Calculated properties

## orthorhombic ZnBa$_{2}$As$_{2}$ [Ibam]
hybrid DFT (HSE06) results
lattice thermal conductivity in its best direction at 300 K by the Boltzmann equation in HSE06: 1.61 W/(m K)

## trigonal MoTeSe [P$\bar{3}$m1], temperature: 300
HSE06+D3 results
lattice thermal conductivity in its best direction at 300 K by the Boltzmann equation in HSE06: 33.68 W/(m K)
mean lattice thermal conductivity with one isotope of each element at 300 K by the Boltzmann equation in HSE06: 26.07 W/(m K)
share of the heat-carrying phonons' scattering that is by four-phonon collisions at 300 K by the Boltzmann equation in HSE06: 1.9 %
free path beyond which half of the heat is carried at 300 K by the Boltzmann equation in HSE06: 108.0 nm
lattice thermal conductivity along a at 300 K by the Boltzmann equation in HSE06: 33.68 W/(m K)
lattice thermal conductivity along b at 300 K by the Boltzmann equation in HSE06: 33.68 W/(m K)

## orthorhombic barium metaniobate [Pbam], temperature: 300
hybrid DFT (HSE06) results
lattice thermal conductivity in its best direction at 300 K by the Boltzmann equation in HSE06: 6.28 W/(m K)
mean lattice thermal conductivity with one isotope of each element at 300 K by the Boltzmann equation in HSE06: 3.27 W/(m K)
share of the heat-carrying phonons' scattering that is by four-phonon collisions at 300 K by the Boltzmann equation in HSE06: 10.3 %
free path beyond which half of the heat is carried at 300 K by the Boltzmann equation in HSE06: 3.4 nm
lattice thermal conductivity along a at 300 K by the Boltzmann equation in HSE06: 1.94 W/(m K)
lattice thermal conductivity along b at 300 K by the Boltzmann equation in HSE06: 1.56 W/(m K)

## stannite CdCu$_{2}$SiTe$_{4}$ [I$\bar{4}$2m]
hybrid DFT (HSE06) results
lattice thermal conductivity in its best direction at 300 K by the Boltzmann equation in HSE06: 4.97 W/(m K)
rise in the lattice thermal conductivity in HSE06 at 300 K with one isotope of each element: 1.7 %

## calcite-type aluminium orthoborate, temperature: 300, grain: 20
hybrid DFT (HSE06) results
lattice thermal conductivity in its best direction at 300 K by the Boltzmann equation in HSE06: 42.93 W/(m K)
mean lattice thermal conductivity with one isotope of each element at 300 K by the Boltzmann equation in HSE06: 42.72 W/(m K)
share of the heat-carrying phonons' scattering that is by four-phonon collisions at 300 K by the Boltzmann equation in HSE06: 3.4 %
free path beyond which half of the heat is carried at 300 K by the Boltzmann equation in HSE06: 35.3 nm
lattice thermal conductivity along a at 300 K by the Boltzmann equation in HSE06: 42.93 W/(m K)
lattice thermal conductivity along b at 300 K by the Boltzmann equation in HSE06: 42.93 W/(m K)

## half-Heusler ZrIrAs [F-43m], temperature: 300
hybrid DFT (HSE06) results
lattice thermal conductivity in its best direction at 300 K by the Boltzmann equation in HSE06: 15.74 W/(m K)
mean lattice thermal conductivity with one isotope of each element at 300 K by the Boltzmann equation in HSE06: 16.15 W/(m K)
share of the heat-carrying phonons' scattering that is by four-phonon collisions at 300 K by the Boltzmann equation in HSE06: 3.6 %
free path beyond which half of the heat is carried at 300 K by the Boltzmann equation in HSE06: 58.4 nm
lattice thermal conductivity along a at 300 K by the Boltzmann equation in HSE06: 15.74 W/(m K)
lattice thermal conductivity along b at 300 K by the Boltzmann equation in HSE06: 15.74 W/(m K)

## tetragonal Zn$_{3}$Cu$_{2}$O$_{5}$ [I$\bar{4}$m2], temperature: 300
hybrid DFT (HSE06) results
remark: without scattering by spins
lattice thermal conductivity in its best direction at 300 K by the Boltzmann equation in HSE06: 33.55 W/(m K)
mean lattice thermal conductivity with one isotope of each element at 300 K by the Boltzmann equation in HSE06: 28.26 W/(m K)
lattice thermal conductivity along a at 300 K by the Boltzmann equation in HSE06: 33.55 W/(m K)
lattice thermal conductivity along b at 300 K by the Boltzmann equation in HSE06: 33.55 W/(m K)
lattice thermal conductivity along c at 300 K by the Boltzmann equation in HSE06: 12.70 W/(m K)

## monoclinic InLa$_{3}$Te$_{2}$ [C2/m], temperature: 300
hybrid DFT (HSE06) results
remark: without scattering by electrons; metallic, and in good metals electrons carry most of the heat; the lattice part leaves out scattering by electrons, so may be too high
lattice thermal conductivity in its best direction at 300 K by the Boltzmann equation in HSE06: 12.41 W/(m K)
mean lattice thermal conductivity with one isotope of each element at 300 K by the Boltzmann equation in HSE06: 11.08 W/(m K)
lattice thermal conductivity along a at 300 K by the Boltzmann equation in HSE06: 11.98 W/(m K)
lattice thermal conductivity along b at 300 K by the Boltzmann equation in HSE06: 9.13 W/(m K)
lattice thermal conductivity along c at 300 K by the Boltzmann equation in HSE06: 12.06 W/(m K)